| compound | space group | theory | remark | result |
|---|---|---|---|---|
| Ho2CF2 | P-3m1 | DFT-r2SCAN | with a line 94% as strong at 206 cm⁻¹ | frequency of the most intense infrared-active mode 378 cm⁻¹ |
| KGeCl3 | P212121 | r²SCAN+rVV10 | - | frequency of the most intense infrared-active mode 248 cm⁻¹; maximum IR mode intensity 162 km/mol per formula unit; volume-normalised total infrared band strength 6.16 km/mol per Å³; relative contribution of the strongest band to the total infrared intensity 20 %; ω$_{max}$(Γ) without LO-TO splitting 311 cm⁻¹ |